DFT results

## C7H6AgF3N2O2 (space group P-1)
r²SCAN+rVV10 results
effective mass of electrons: 4.90 m₀

## RbInBr6 (space group P1)
r²SCAN+rVV10 shifted to the HSE06 gap results
calculated excess of the optical onset over the energy gap: 0.03 eV
energy at which direct absorption first reaches 10 per micrometre: 3.25 eV
α_dir(589 nm): 0.00 per μm
ideal PCE at 0.5 μm absorber thickness (direct transitions only): 2.6 %

## Fe4Ni5 (space group I4/mmm)
r²SCAN+SOC results
magnetization due to electron spin: 1.81 T

## Y2Pt2Au (space group P4/mbm)
DFT-r2SCAN results
Y–Pt nearest-neighbor distance: 2.81 Å
Pt–Au nearest-neighbor distance: 2.97 Å